First-principles data

crystal	symmetry	method	result
triclinic zinc manganese indium bromide ZnMnIn2Br6	P1	r2SCAN+U+rVV10	electrons per atom (filled shells, Zn 3d) 10; band centre from the valence band top (filled shells, Zn 3d) -6.16 eV; electrons per atom (filled shells, Mn 3d) 5.2; band centre from the valence band top (filled shells, Mn 3d) -3.33 eV; electrons per atom (filled shells, In 5s) 1.9; band centre from the valence band top (filled shells, In 5s) -2.03 eV
tetragonal YPt2Sn2 intermetallic	P4/nmm	r²SCAN	electrons per atom (filled shells, Y 4d) 2.0; band centre from the Fermi level (filled shells, Y 4d) -2.37 eV; electrons per atom (filled shells, Pt 5d) 9.1; band centre from the Fermi level (filled shells, Pt 5d) -3.72 eV; electrons per atom (filled shells, Sn 5s) 1.4; band centre from the Fermi level (filled shells, Sn 5s) -8.30 eV
hexagonal Mg10Zn3Ga3 intermetallic	P-62m	r²SCAN	electrons per atom (filled shells, Zn 3d) 10; band centre from the Fermi level (filled shells, Zn 3d) -7.67 eV; electrons per atom (filled shells, Ga 4s) 1.7; band centre from the Fermi level (filled shells, Ga 4s) -6.42 eV; electrons per atom (filled shells, Ga 4p) 3.7; band centre from the Fermi level (filled shells, Ga 4p) -2.58 eV
IrAsS4	C2/m	r2SCAN+rVV10	electrons per atom (filled shells, Ir 5d) 7.5; band centre from the valence band top (filled shells, Ir 5d) -3.07 eV; electrons per atom (filled shells, As 4s) 1.6; band centre from the valence band top (filled shells, As 4s) -11.87 eV; electrons per atom (filled shells, As 4p) 2.7; electrons per atom (filled shells, S 3p) 4.4
orthorhombic Ti5Ru6Ga intermetallic	Immm	r²SCAN	electrons per atom (filled shells, Ti 3d) 2.7; band centre from the Fermi level (filled shells, Ti 3d) -2.42 eV; electrons per atom (filled shells, Ru 4d) 7.4; band centre from the Fermi level (filled shells, Ru 4d) -2.56 eV; electrons per atom (filled shells, Ga 4s) 1.1; band centre from the Fermi level (filled shells, Ga 4s) -7.26 eV
hexagonal NiCu intermetallic	P-6m2	r²SCAN	electrons per atom (filled shells, Ni 3d) 8.9; band centre from the Fermi level (filled shells, Ni 3d) -1.67 eV; electrons per atom (filled shells, Cu 3d) 9.8; band centre from the Fermi level (filled shells, Cu 3d) -2.92 eV
tetragonal lanthanum iridium palladium phosphide LaIrPdP2	P4/nmm	r²SCAN	electrons per atom (filled shells, Pd 4d) 9.2; band centre from the Fermi level (filled shells, Pd 4d) -3.27 eV; electrons per atom (filled shells, P 3p) 3.6; band centre from the Fermi level (filled shells, P 3p) -4.36 eV
monoclinic thallium uranium hafnium selenide Tl2U2HfSe6	C2/m	r2SCAN+rVV10	electrons per atom (filled shells, Hf 5d) 2.6; electrons per atom (filled shells, Se 4p) 4.5; band centre from the valence band top (filled shells, Se 4p) -3.57 eV
TlNbF6	R-3	r²SCAN	electrons per atom (filled shells, F 2p) 5.5; band centre from the valence band top (filled shells, F 2p) -2.73 eV
orthorhombic Sr3Ag2In9 intermetallic	Immm	r²SCAN	electrons per atom (filled shells, Ag 4d) 9.8; band centre from the Fermi level (filled shells, Ag 4d) -5.15 eV; electrons per atom (filled shells, In 5s) 1.2; band centre from the Fermi level (filled shells, In 5s) -5.86 eV; electrons per atom (filled shells, In 5p) 2.4; band centre from the Fermi level (filled shells, In 5p) -2.77 eV
Y4AgSe2S	P2/m	r²SCAN	electrons per atom (filled shells, S 3p) 4.7; band centre from the Fermi level (filled shells, S 3p) -5.13 eV
rhombohedral magnesium iron platinum oxide Mg2FePtO6	R3	r2SCAN+U	electrons per atom (filled shells, Fe 3d) 5.6; band centre from the Fermi level (filled shells, Fe 3d) -6.06 eV; electrons per atom (filled shells, Pt 5d) 7.4; band centre from the Fermi level (filled shells, Pt 5d) -4.14 eV; electrons per atom (filled shells, O 2p) 5.1; band centre from the Fermi level (filled shells, O 2p) -3.20 eV
tetragonal TiSiS	P4/nmm	r²SCAN	electrons per atom (filled shells, Ti 3d) 2.9; band centre from the Fermi level (filled shells, Ti 3d) -2.92 eV; electrons per atom (filled shells, Si 3p) 2.9; electrons per atom (filled shells, S 3p) 4.6; band centre from the Fermi level (filled shells, S 3p) -4.44 eV
trigonal Cs2SnAs2Te6	P-3	r2SCAN+rVV10	electrons per atom (filled shells, Te 5p) 4.4; band centre from the valence band top (filled shells, Te 5p) -1.84 eV
orthorhombic sodium metagallate	Pna21	r²SCAN	electrons per atom (filled shells, Ga 4s) 0.5; band centre from the valence band top (filled shells, Ga 4s) -4.78 eV; electrons per atom (filled shells, Ga 4p) 0.9; band centre from the valence band top (filled shells, Ga 4p) -2.62 eV; electrons per atom (filled shells, O 2p) 5.1; band centre from the valence band top (filled shells, O 2p) -1.37 eV
triclinic C13H13Cl4N2OSb	P-1	r2SCAN+rVV10	electrons per atom (filled shells, Sb 5p) 1.6; band centre from the valence band top (filled shells, Sb 5p) -3.53 eV; electrons per atom (filled shells, C 2p) 2.8; band centre from the valence band top (filled shells, C 2p) -5.01 eV; electrons per atom (filled shells, O 2p) 4.9; band centre from the valence band top (filled shells, O 2p) -3.79 eV
orthorhombic SrLaGa intermetallic	Cmcm	r²SCAN	electrons per atom (filled shells, La 5d) 2.2; band centre from the Fermi level (filled shells, La 5d) -1.18 eV; electrons per atom (filled shells, La 4f) 0.1; band centre from the Fermi level (filled shells, La 4f) -0.86 eV; electrons per atom (filled shells, Ga 4s) 1.2; band centre from the Fermi level (filled shells, Ga 4s) -5.76 eV
C13H18N4O3	C2/c	r2SCAN+rVV10	electrons per atom (filled shells, N 2p) 3.6; band centre from the valence band top (filled shells, N 2p) -4.22 eV
tetragonal Sr2Pd4CuSn3 intermetallic	P-4m2	r²SCAN	electrons per atom (filled shells, Pd 4d) 9.4; band centre from the Fermi level (filled shells, Pd 4d) -3.19 eV; electrons per atom (filled shells, Cu 3d) 9.8; band centre from the Fermi level (filled shells, Cu 3d) -2.25 eV; electrons per atom (filled shells, Sn 5s) 1.5; band centre from the Fermi level (filled shells, Sn 5s) -7.59 eV
monoclinic In5Ga4Sn2 intermetallic	C2/m	r²SCAN	electrons per atom (filled shells, In 5s) 1.3; band centre from the Fermi level (filled shells, In 5s) -4.66 eV; electrons per atom (filled shells, In 5p) 1.7; band centre from the Fermi level (filled shells, In 5p) -3.63 eV; electrons per atom (filled shells, Ga 4s) 1.2; band centre from the Fermi level (filled shells, Ga 4s) -5.74 eV
orthorhombic InNbTeO5(TeO3)	Pca21	r²SCAN	electrons per atom (filled shells, Te 5s) 1.4; band centre from the valence band top (filled shells, Te 5s) -8.46 eV; electrons per atom (filled shells, Te 5p) 1.8; band centre from the valence band top (filled shells, Te 5p) -4.63 eV; electrons per atom (filled shells, O 2p) 4.9; band centre from the valence band top (filled shells, O 2p) -2.95 eV
cubic CaLaCuAu intermetallic	F-43m	r²SCAN	electrons per atom (filled shells, Au 5d) 9.6; band centre from the Fermi level (filled shells, Au 5d) -4.92 eV
cubic scandium gallium sulfide Sc2GaS4	Fd-3m	r²SCAN	electrons per atom (filled shells, Sc 3d) 1.7; electrons per atom (filled shells, Ga 4s) 1.1; band centre from the Fermi level (filled shells, Ga 4s) -9.13 eV; electrons per atom (filled shells, Ga 4p) 1.6; electrons per atom (filled shells, S 3p) 4.7; band centre from the Fermi level (filled shells, S 3p) -4.59 eV
RbPb2NpCl8	P2/m	r2SCAN+U	electrons per atom (filled shells, Rb 4p) 6.0; band centre from the valence band top (filled shells, Rb 4p) -10.08 eV; electrons per atom (filled shells, Pb 6s) 2.0; band centre from the valence band top (filled shells, Pb 6s) -7.28 eV; electrons per atom (filled shells, Pb 6p) 1.2; electrons per atom (filled shells, Np 6d) 1.6
orthorhombic Sr6In5Sn intermetallic	Cmmm	r²SCAN	electrons per atom (filled shells, Sn 5p) 3.7; band centre from the Fermi level (filled shells, Sn 5p) -1.44 eV
tetragonal cerium actinium nitride CeAc4N5	I4	r²SCAN	electrons per atom (filled shells, Ac 5f) 0.3; band centre from the Fermi level (filled shells, Ac 5f) -2.52 eV; electrons per atom (filled shells, N 2p) 3.9; band centre from the Fermi level (filled shells, N 2p) -2.48 eV
monoclinic Zr2TiNi3PdAs4	Pm	r²SCAN	electrons per atom (filled shells, Pd 4d) 9.2; band centre from the Fermi level (filled shells, Pd 4d) -3.73 eV; electrons per atom (filled shells, As 4s) 1.6; band centre from the Fermi level (filled shells, As 4s) -12.20 eV; electrons per atom (filled shells, As 4p) 3.8; band centre from the Fermi level (filled shells, As 4p) -4.35 eV
orthorhombic potassium mercury aluminum sulfide KHg2AlS4	I222	r2SCAN+rVV10	electrons per atom (filled shells, K 3p) 6.0; band centre from the valence band top (filled shells, K 3p) -12.50 eV; electrons per atom (filled shells, Hg 5d) 9.9; band centre from the valence band top (filled shells, Hg 5d) -6.30 eV; electrons per atom (filled shells, Al 3p) 1.7; electrons per atom (filled shells, S 3p) 4.9
AgMo6Se8	R-3	r²SCAN	electrons per atom (filled shells, Ag 4d) 9.8; band centre from the Fermi level (filled shells, Ag 4d) -3.82 eV; electrons per atom (filled shells, Mo 4d) 5.2; band centre from the Fermi level (filled shells, Mo 4d) -2.46 eV; electrons per atom (filled shells, Se 4p) 4.4; band centre from the Fermi level (filled shells, Se 4p) -3.33 eV
tetragonal Rh5ZnGa4 intermetallic	P4/mmm	r²SCAN	electrons per atom (filled shells, Rh 4d) 8.5; band centre from the Fermi level (filled shells, Rh 4d) -2.97 eV; electrons per atom (filled shells, Zn 3d) 10; band centre from the Fermi level (filled shells, Zn 3d) -7.25 eV; electrons per atom (filled shells, Ga 4s) 1.0; band centre from the Fermi level (filled shells, Ga 4s) -8.14 eV
orthorhombic AgAu intermetallic	Pmmn	r²SCAN	electrons per atom (filled shells, Ag 4d) 9.9; band centre from the Fermi level (filled shells, Ag 4d) -4.68 eV; electrons per atom (filled shells, Au 5d) 9.8; band centre from the Fermi level (filled shells, Au 5d) -4.31 eV
trigonal lanthanum yttrium antimonide LaY2Sb3	P-3m1	r2SCAN+rVV10	electrons per atom (filled shells, La 5d) 2.0; electrons per atom (filled shells, La 4f) 0.2; band centre from the Fermi level (filled shells, La 4f) -1.38 eV; electrons per atom (filled shells, Y 4d) 1.9; electrons per atom (filled shells, Sb 5s) 1.5; band centre from the Fermi level (filled shells, Sb 5s) -8.87 eV